Simulation summary

Within r²SCAN, NbNi₆Cu₅ (P2/m) is found to have an E_f of -0.01 eV/atom.
Within GGA-PBEsol, Lu₂InSn₃O₆ (C2/m) is found to have an E_f of -2.06 eV/atom.
SnSi₅ (P2/m) was studied in LDA, where its E_f equals 0.08 eV/atom.
Within LDA, Mg₃Sc₂O₆ (R3m) (remark: doubtful: it includes the strain energy of another functional's geometry) is found to have an E_f of -3.36 eV/atom.
In₂Ga₂SeTe₃ (R3m) was studied in N12 (remark: doubtful: it includes the strain energy of another functional's geometry), where its E_f equals -0.19 eV/atom.
Li2C2N2SeS (P1) (P1 order with 56% unlike pairs) was studied in LDA (remark: doubtful: it includes the strain energy of another functional's geometry), where its E_f equals -0.27 eV/atom.
Within HSE06, Ta₂Ge (I4/mcm) (remark: doubtful: it includes the strain energy of another functional's geometry) is found to have an E_f of -0.40 eV/atom.
Within r2SCAN+rVV10, SrPdBi₂ (P4/nmm) is found to have an E_f of -0.64 eV/atom.